| compound | symmetry | case | method | remark | result | measured |
|---|---|---|---|---|---|---|
| TaCoIrAl$_{5}$ | P2, monoclinic | chemically ordered, P2 | hybrid DFT (HSE06) | - | calculated bandgap 0.00 eV | - |
| Ga$_{2}$Al$_{4}$P$_{3}$Sb$_{3}$ | P$\bar{4}$m2, tetragonal | - | DFT-PBEsol | - | hole effective mass (harmonic mean over directions) 0.186 m_0; Hill-averaged shear modulus G$_{H}$ 36.83 GPa; Young's modulus (Voigt–Reuss–Hill average) 93.30 GPa; C$_{11}$ 124.2 GPa; C$_{12}$ 26.74 GPa | - |
| CaSe$_{2}$ | C2/c, monoclinic | - | DFT (r2SCAN) | - | mean atomic volume 26.0 A^3/atom | - |
| CeS2Cl5 | P1 | - | r²SCAN+rVV10 shifted to the HSE06 gap | - | RI (long-wavelength limit) 1.84; high-frequency relative permittivity 3.37; real part of the complex refractive index at 589 nm 1.87; optical birefringence (λ → ∞) 0.246; birefringence at 589 nm 0.278; Abbe coefficient 30 | - |
| Na2Mn2(C2O4)3·2H2O | P21/c | - | r²SCAN+U+rVV10 | - | slope of E$_{g}$ versus pressure -113 meV/GPa; calculated band gap volume deformation potential 2.81 eV; calculated V(∂E$_{g}$^dir/∂V) 2.68 eV; logarithmic derivative of the magnetic moment with respect to volume 0.01; bulk modulus under hydrostatic loading 24.9 GPa | - |
| CsYbBr$_{3}$ | Pm$\bar{3}$m, cubic | - | r²SCAN shifted to the HSE06 gap + SOC | - | direct-transition absorption coefficient α(589 nm) 0.00 per μm; ideal solar cell efficiency for a 0.5 μm thick absorber with direct absorption only 9.7 % | - |
| PoO2 | Fm-3m | interstitial Po, in the growth that favours it most | r²SCAN with HSE06 band edges | - | defect formation energy of the +6 charge state for E$_{F}$ at the valence band edge -3.80 eV; defect formation energy of the +5 charge state for E$_{F}$ at the valence band edge -2.94 eV; defect formation energy of the +4 charge state for E$_{F}$ at the valence band edge -2.01 eV | - |
| ScNi$_{6}$As$_{4}$ | P$\bar{6}$m2, hexagonal | - | DFT (r2SCAN) | - | ε″ (interband, 0.5 eV) 82; ε″ (interband, 0.75 eV) 52; ε″ (interband, 1 eV) 34; ε″ (interband, 1.25 eV) 21; ε″ (interband, 1.5 eV) 17; ε″ (interband, 2 eV) 15 | - |
| fcc cobalt | - | (331) face | DFT (r2SCAN) | - | specific surface energy 2.72 J/m^2 | Co (Fm-3m): mean surface energy = 1.95 J/m² (solid at melting point) |
| ScB$_{2}$/BeTe(001) stack | - | - | DFT (r2SCAN) | - | interface energy 0.76 J/m^2 | - |
| a-Si0.94Ti0.06O1.15N0.567 | - | - | hybrid DFT (HSE06) | a learned potential made the glass | calculated band gap including tail states 3.443 eV | - |
| FeWO4Cl | P4/nmm | - | r²SCAN + SOC | - | iron orbital moment m$_{orb}$ for S ∥ c 0.004 μ_B; chlorine orbital moment m$_{orb}$ for S ∥ c 0.001 μ_B | - |
| AlGeSe | R$\bar{3}$m, rhombohedral | for T = 600 K | r²SCAN+rVV10 | - | median group speed of heat-carrying modes in the direction of poorest heat conduction 1.4 km/s; median relaxation time of heat-carrying phonons along the lowest-κ direction 60 ps | - |
| Sr$_{9}$Cu$_{2}$Zn$_{4}$O$_{14}$ | C2/m, monoclinic | copper-on-zinc antisite defect (Cu$_\text{Zn}$), Wyckoff position 4i (0.4, 0, 0.46), at the chemical potential limit that most favours the defect | r²SCAN with HSE06 band edges | further charges may be stable | defect formation energy of the 0 charge state for E$_{F}$ at the valence band edge 0.72 eV; defect formation energy of the -1 charge state for E$_{F}$ at the valence band edge 2.84 eV | - |
| Ho(10$\bar{1}$0)/cubic ZnS(100) contact | - | - | r²SCAN+rVV10 with HSE06 band edges | this method failed a lab check: a barrier's change between two metals on one substrate; 4f levels left out | n-SBH 1.39 eV; p-SBH 2.01 eV | - |
| Ba$_{3}$Te$_{4}$O$_{11}$ | P$\bar{1}$, triclinic | - | DFT (r2SCAN) | - | static dielectric constant 16.8 | - |